With r2SCAN meta-GGA, we obtain for Y2AgGa3 [Cm] an Y 4d contribution to N(E<sub>F</sub>) in states per eV per Y atom of 0.80, an Ag 4d contribution to N(E<sub>F</sub>) in states per eV per Ag atom of 0.065, a Ga 4s contribution to N(E<sub>F</sub>) in states per eV per Ga atom of 0.021 and a Ga 4p contribution to N(E<sub>F</sub>) in states per eV per Ga atom of 0.24.
Calculations on the P-6m2 NbN (10-11)/R-3m LaCuO<sub>2</sub> (01-12) interface with r²SCAN+rVV10 yield a shortest interfacial contact distance of 2.03 Å and a dipole potential step across the interface of 1.45 eV.
Calculations on orthorhombic ScTeCl [Pmmn] with HSE06 hybrid DFT yield a computed minimum vertical gap between the valence and conduction bands of 1.36 eV, a computed E<sub>g</sub>^SOC of 1.02 eV and a computed direct band gap with SOC of 1.29 eV.
With HSE06 hybrid DFT, we obtain for the O-N pair (O<sub>C</sub>–N<sub>C</sub>) in cubic diamond (carbon) an association energy (N<sub>C</sub>[1+] + O<sub>C</sub>[0] -> (N<sub>C</sub>-O<sub>C</sub>)[1+], positive = bound) of 3.31 eV, an association energy (N<sub>C</sub>[0] + O<sub>C</sub>[0] -> (N<sub>C</sub>-O<sub>C</sub>)[0], positive = bound) of 4.33 eV and an association energy (N<sub>C</sub>[0] + O<sub>C</sub>[1-] -> (N<sub>C</sub>-O<sub>C</sub>)[1-], positive = bound) of 4.12 eV.
Calculations on orthorhombic BaSrMgSbAs [Cmc2<sub>1</sub>] with r²SCAN+rVV10 yield a mean net atomic charge of Ba from Bader analysis of 1.25 e, a mean net atomic charge of Sr from Bader analysis of 1.43 e, a mean net atomic charge of Mg from Bader analysis of 1.52 e, a mean net atomic charge of Sb from Bader analysis of -2.13 e and a mean net atomic charge of As from Bader analysis of -2.06 e.
With r²SCAN+U, we obtain for MgFeSn2O6 [P1] (at 600 K) a third-order force as a percentage of the second-order force for classical thermal displacements of 21, a four-phonon share of heat-carrying phonon scattering in per cent of 8 and a percentage of lattice thermal conductivity from wave-like tunnelling of 11.
With r2SCAN meta-GGA, we obtain for tetragonal HfZrMoZn [P4mm] a position of the reflectivity dip of 540 nm and a reflectance R(λ<sub>dip</sub>) of 45 %.
With r²SCAN+rVV10, we obtain for triclinic C<sub>16</sub>H<sub>11</sub>N<sub>2</sub>OP [P-1] a first-neighbor distance r(C–H) of 1.08 Å, a first-neighbor distance r(C–N) of 1.33 Å, a NN C–C separation of 1.39 Å and a first-neighbor distance r(P–O) of 1.49 Å.
With r²SCAN with spin–orbit coupling, we obtain for electrons in monoclinic TlBSe<sub>3</sub> [Cc] (remark: The undoped crystal's own electrons and holes change the coefficient by 10 μV/K or more up to 10¹⁸ per cm³ at 900 K, and the second set's often at heavier doping and lower temperature too. Those values hang on the gap, and on giving electrons and holes the same relaxation time. r2SCAN usually makes a gap too narrow. HSE06 gives these bands a gap of 1.56 eV) a Seebeck coefficient S at T = 600 K and doping concentration 1e+18 cm⁻³ of -540 μV K⁻¹, a Seebeck coefficient S at T = 600 K and doping concentration 1e+19 cm⁻³ of -345 μV K⁻¹, a Seebeck coefficient S at T = 600 K and doping concentration 1e+20 cm⁻³ of -169 μV K⁻¹ and a Seebeck coefficient S at T = 600 K and doping concentration 1e+21 cm⁻³ of -61 μV K⁻¹.
With r²SCAN+rVV10, we obtain for orthorhombic Na<sub>5</sub>SrBr<sub>7</sub> [Cmcm] a V/N of 27.1 A^3/atom.
With HSE06 with spin–orbit coupling, we obtain for electrons in orthorhombic CaMgSn [Pnma] a (S²σ/τ)_max at T = 600 K subject to abs(S) ≥ 100 μV/K of 34 ×10¹⁰ W/(m K² s).
Calculations on orthorhombic ordered Hf<sub>0.125</sub>Zr<sub>0.75</sub>Ti<sub>0.125</sub> [Amm2] with r2SCAN meta-GGA yield an optical absorption per unit volume of a small spherical particle in water between 400 and 700 nm of 12 μm²/μm³ and an optical absorption per unit volume of a small spherical particle in water between 700 and 1350 nm of 3.6 μm²/μm³.